DFT results

MgPt₂ intermetallic (space group Pnma, #62) was studied in EAM (force field), where its bulk elastic modulus equals 149 GPa.
Within r²SCAN+rVV10, the 155Gd Mössbauer resonance in thallium gadolinium selenide TlGdSe₄ (space group P4/nbm, #125) is found to have a δ(Gd) relative to the SmPd₃ source of 0.58 mm/s, a nuclear quadrupole coupling constant of gadolinium of 1.39 mm/s, a V_zz at the Gd nucleus of 3.16 ×10²¹ V/m² and a (V_xx − V_yy)/V_zz at the Gd site of 0.00.
Within PBEsol, the potassium thallium barium bromide KTlBa₂Br₆ (space group R3, #146) is found to have an elastic-constant Debye temperature T_D of 95.88 K.
Within r²SCAN, AgMnZrS4 (space group Imma) is found to have an average Bader volume of Ag of 21.4 Å³, an average Bader volume of Mn of 10.6 Å³, an average Bader volume of Zr of 12.5 Å³ and an average Bader volume of S of 25.7 Å³.
TlNbOCl₄ (space group Pbca, #61) was studied in r²SCAN+rVV10, where its b-axis hole mass m_h,b equals 0.75 m0, its hole mass along the a-axis equals 3.4 m0 and its effective hole mass along the crystallographic c axis equals 4.4 m0.
LiCrW2O8 (space group C2/c) was studied in r²SCAN+U, where its energy above the hull (EAH) equals 0.0 meV atom⁻¹ and its density equals 7.18 g/cm^3.
Within r²SCAN with HSE06 band edges, N on O's site in BiScO3 (space group C2/c) (site 8f at 0.16 0.46 0.37) is found to have a full width at half maximum of the emission band at 300 K for electron capture at charge 0 of 0.55 eV.
chalcopyrite MgGeAs₂(001) on top of monoclinic Ba₂ZnO₃(001), lattice match 2 was studied in r²SCAN+rVV10, where its work of separation equals 1.32 J m⁻² and its shortest interfacial contact distance equals 1.80 Å.
VTa₂ intermetallic (space group P3̄m1, #164) was studied in TASK, where its electronic density of states near the Fermi level (within about 0.2 eV) equals 1.389 states/eV per atom and its mean Fermi speed equals 3.484 10⁵ m/s.
the copper mercury platinum oxide CuHgPtO₄ (space group Imma, #74) was studied in r²SCAN shifted to the HSE06 gap, where its theoretical optical absorption onset relative to E_g equals 0.51 eV, its photon energy at which the direct absorption coefficient reaches 10 μm⁻¹ equals 2.61 eV, its α_direct at λ = 589 nm equals 0.021 per μm and its maximum theoretical PV efficiency for a 0.5-micrometer-thick absorber (direct absorption only) equals 12.1 %.
Zn substituting for Ga in Zr5Co2Ga (space group I4/mcm) (1 in 4) was studied in r²SCAN, where its substitution energy equals 0.93 eV.
Within r²SCAN+U, CaNiTi2O6 (space group C2/c) is found to have an average Bader volume of Ca of 12.5 Å³, an average Bader volume of Ni of 8.8 Å³, an average Bader volume of Ti of 7.4 Å³ and an average Bader volume of O of 14.0 Å³.